Calculated properties

DFT-r2SCAN run on VTi3B4CO in R3m, #160 finished: cell volume (hexagonal axes) = 266.1 Å³, number of atoms in the cell = 30
rev-vdW-DF2 run on Te8IBr in P1, #1 finished: cell volume = 362.8 Å³, number of formula units Z = 1
DFT (LDA) run on Mg-Cu-Al compound MgCu2Al in C2/m, #12 finished: cell volume = 106.3 Å³, number of formula units Z = 2
DFT-r2SCAN run on CmHTe in P-6m2, #187 finished: cell volume (3 atoms) = 62.04 Å³
PET-OMat-S+D3(BJ) (machine-learned potential) run on Ga4Se3S in P3m1, #156 finished: cell volume = 190.5 Å³, number of formula units Z = 1, volume per atom = 23.81 Å³
DFT-PBEsol run on Ti-Pd-Cu compound Ti4PdCu in Cmmm, #65 finished: cell volume = 183.6 Å³, number of formula units Z = 2
SCAN run on B2 TiRh in Pm-3m finished: cell volume = 29.40 Å³, number of atoms in the cell = 2
PET-MAD-S 1.6 (machine-learned potential) run on Bi3Sb2Se2 in P-1, #2 finished: cell volume (Z = 1) = 227.4 Å³
DFT-HSE06 run on AgCuIn2S2Te2 in C2 finished: cell volume = 438.8 Å³, number of atoms in the cell = 16, volume per atom = 27.42 Å³
DFT-r2SCAN run on ruthenium gallium boride Ru2GaB2 in I4/mmm, #139 finished: cell volume (Z = 2) = 107.8 Å³
DFT-PBE run on WTi3Si2Ge2 in Pmm2 finished: cell volume = 125.2 Å³, number of formula units Z = 1, volume per atom = 15.66 Å³
DFT-PBE run on CuPt-type GaInAs2 finished: cell volume (hexagonal axes) = 320.2 Å³, number of atoms in the cell = 12
DFT-r2SCAN run on Sc-Cu-Al compound Sc6CuAl3 in P2_1/m, #11 finished: cell volume = 399.4 Å³, number of atoms in the cell = 20
DFT-r2SCAN run on In6AgZnAu4Y4Cd2 in Imm2, #44 finished: cell volume = 799.6 Å³, number of formula units Z = 2
DFT-PBEsol run on chromium gallium aluminum carbide Cr4GaAlC2 in P-6m2, #187 finished: cell volume = 86.10 Å³, number of formula units Z = 1, volume per atom = 10.76 Å³
DFT-PBEsol run on Sc6RuTe2 in P-62m finished: cell volume (Z = 1) = 192.1 Å³, volume per atom = 21.34 Å³
DFT-PBEsol run on GaBiO2S in P4mm, #99 finished: cell volume (5 atoms) = 79.92 Å³
DFT-PBEsol run on calcium rhodium iron germanide CaRhFeGe2 in I-4m2, #119 finished: cell volume (10 atoms) = 169.3 Å³, volume per atom = 16.93 Å³
DFT-r2SCAN run on TlGe3TeI5 in P3m1 finished: cell volume (10 atoms) = 366.9 Å³
MACE-MPA-0 (machine-learned potential) run on Hf-Ga-Pb compound Hf4GaPb in I422, #97 finished: cell volume = 256.4 Å³, number of atoms in the cell = 12
DFT-HSE06 run on Ag-Ir-Au compound AgIrAu10 in P-1, #2 finished: cell volume (12 atoms) = 206.6 Å³
DFT-r2SCAN run on Al3InP3N in P3m1, #156 finished: cell volume = 151.8 Å³, number of atoms in the cell = 8
DFT-r2SCAN run on bismuth rhodium sulfide BiRhS in P2_13, #198 finished: cell volume = 236.6 Å³, number of formula units Z = 4
DFT (LDA) run on WTeSe in P63mc finished: cell volume = 130.4 Å³, number of formula units Z = 2, volume per atom = 21.73 Å³